DFT results

When WTa₂ in #63 is calculated with DFT (r2SCAN), the calculated electronic band gap E_g with SOC included is 0.00 eV.
When positive charge carriers (holes) in Zn₂HgSe₃ in #9 is calculated with r2SCAN + spin-orbit coupling (remark: The undoped crystal's own electrons and holes change the coefficient by 10 μV/K or more up to 10¹⁸ per cm³ at 900 K, and the second set's often at heavier doping and lower temperature too. Those values hang on the gap, and on giving electrons and holes the same relaxation time. r2SCAN usually makes a gap too narrow. HSE06 gives these bands a gap of 1.32 eV), the maximum power factor per unit relaxation time (PF/τ) at 300 K is 7.5 ×10¹⁰ W/(m K² s), the maximum power factor per unit relaxation time (PF/τ) at 600 K is 26 ×10¹⁰ W/(m K² s) and the maximum power factor per unit relaxation time (PF/τ) at 900 K is 47 ×10¹⁰ W/(m K² s).
We ran DFT (r2SCAN) on InKS₂ in #160 and found that its bulk modulus is 50 GPa.
When a native iodine interstitial in PbNa₂I₄ in #65 (in the growth that favours it most) is calculated with r2SCAN+rVV10 with HSE06 band edges, the formation energy at the VBM for charge state +1 is 1.43 eV, the formation energy at the VBM for charge state 0 is 2.71 eV and the formation energy at the VBM for charge state -1 is 4.89 eV.
When Sn₅S₂Se₂Te in #160 is calculated with PET-OMat-S (machine-learned potential) (remark: without LO-TO splitting), the highest phonon wavenumber at q = 0 (without LO–TO splitting) is 207 1/cm.
When electrons in cubic Rb2TiF6 in Fm-3m is calculated with HSE06 + spin-orbit coupling (remark: The electrons are so heavy that they may hop rather than move in bands, which the calculation assumes), the Seebeck coefficient at 300 K and a carrier concentration of 1e+18 cm⁻³ is -863 μV/K, the Seebeck coefficient at 300 K and a carrier concentration of 1e+19 cm⁻³ is -664 μV/K, the Seebeck coefficient at 300 K and a carrier concentration of 1e+20 cm⁻³ is -466 μV/K and the Seebeck coefficient at 300 K and a carrier concentration of 1e+21 cm⁻³ is -267 μV/K.
When Zn₉Mn₃P₈O₃₂ in #2 is calculated with r2SCAN+U, the effective mass of holes in the a direction is 19 m₀ and the hole effective mass m_h* at 17° to the [01−1] axis is 44 m₀.
When the Nb(110)/InGaSb₂(100) [zincblende (110)] interface is calculated with r2SCAN+rVV10 (remark: this method failed a lab check: work of separation), the W_sep is 2.35 J m⁻².
When silicon on the carbon site in 4H-carborundum (site 2a at 0 0 0.19) is calculated with r2SCAN with HSE06 band edges, the FWHM at 300 K of the luminescence from electron capture by a centre of charge +1 is 0.37 eV.
When IrCo₃ in #221 is calculated with DFT (r2SCAN), the shortest Co–Co distance is 2.57 Å and the d_NN(Co–Ir) is 2.57 Å.
We ran DFT (r2SCAN) on Os4Ir in I4/m and found that its net magnetic moment μ is 0.0 Bohr magnetons per atom.
We ran DFT (r2SCAN) on Ir₃WSi₄ in #12 and found that its heat of formation is -0.6 eV/atom.
When MnBi₄S₇ in #12 is calculated with DFT (r2SCAN), the average on-site force constant of Bi is 96 N/m, the average on-site force constant of Mn is 60 N/m and the average on-site force constant of S is 83 N/m.
We ran DFT (r2SCAN) on LaMnNi3Al in P-6m2 and found that its mean atomic volume is 16 Å³/atom.
When Ti2FeF9 in P-3m1 is calculated with PBEsol+SOC, the DOS within ~0.4 eV of E_F is 0.501 states/eV per atom, the max. atomic spin moment m_s is 3.672 μB and the magnitude of the largest atomic orbital magnetic moment is 0.101 μB.
We ran M06-SX on AuIrBa₂ in #160 (+2.4% biaxial strain in the (0001) plane) and found that its calculated band gap is 0.0 eV.
When Ir3Si in I4/mcm is calculated with DFT (r2SCAN), the lattice parameter a is 5.254 Å, the c is 7.994 Å, the theoretical density is 18.20 g cm⁻³, the mean NN distance is 2.472 Å, the d_min(Ir–first shell) is 2.421 Å and the first-shell Ir bond distance (max.) is 3.084 Å. When Ir3Si (I4/mcm) is measured, a = 5.22, c = 7.95 Å (U3Si type) and the density is 18.52 g/cm³ (SeTl type).
We ran DD-RSH-CAM on interstitial H in BaAsSe3 in P21/c and found that its (+/−) charge transition level above the VBM is 1.73 eV and its (+/−) charge transition level below the CBM is 1.13 eV.
When SrCaAu2Zn in Imm2 is calculated with hybrid DFT (HSE06), the heat of formation is -0.6 eV/atom.
We ran DFT (r2SCAN) on a crystalline TiN/HfO₂ gate stack, with 7 O/nm² at the interface (remark: a learned potential made the glass) and found that its separated-electrode WF is 6.423 eV.
When MnKFr₂F₆ in #139 is calculated with r2SCAN+U, the c-axis hole mass m_h,c is 2.7 m₀.
We ran DFT (r2SCAN) on PtCa₂Ba in #63 and found that its density of electronic states at ε_F is 0.51 per eV per atom.
When YB in R-3m is calculated with r2SCAN+D4, the shear modulus G is 31 GPa and the E-modulus is 82 GPa.
When CoPt4 in I4/m is calculated with DFT (r2SCAN), the bulk modulus is 242 GPa.